First-principles data

crystal & symmetry & functional & MLIP ratio of the top to the bottom of the first phonon gap (1 if gapless) & zero-point vibrational energy (ZPVE) from a machine-learning interatomic potential [meV/atom] & vibrational entropy at 298 K from a machine-learning potential [J/(mol K)] \\
\hline
cubic Hf(CO$_3$)$_2$ & No. 205 & PET-MAD, harmonic, on a structure that the potential relaxed and DFT didn't & 1.1 & 105.4 & 167.4 \\
orthorhombic SrNb$_2$O$_5$ & No. 65 & PET-MAD, harmonic, on a structure that the potential relaxed and DFT didn't & 1 & 57.4 & 180.8 \\
IrAg & P4/nmm & PET-MAD, harmonic, on a structure that the potential relaxed and DFT didn't & 1 & 21.4 & 83.8 \\
triclinic Al$_{23}$SnB$_8$N$_{32}$ & No. 1 & a learned potential, harmonic, on a structure that the potential relaxed and DFT didn't & 1.04 & 106.7 & 621 \\
orthorhombic Cu$_2$Zn$_3$O$_4$ & No. 29 & PET-MAD, harmonic, on a structure that the potential relaxed and DFT didn't & 1.15 & 55.8 & 222.3 \\
SrSb2Te4 & Pnma & PET-MAD, harmonic, on a structure that the potential relaxed and DFT didn't & 1 & 15.6 & 353.5 \\
orthorhombic NbSe & No. 26 & PET-MAD, harmonic, on a structure that the potential relaxed and DFT didn't & 1 & 31.8 & 64.8 \\
monoclinic Ba$_3$Ge$_2$P$_4$ & No. 14 & a learned potential, harmonic, on a structure that the potential relaxed and DFT didn't & 1.13 & 32.3 & 310.5 \\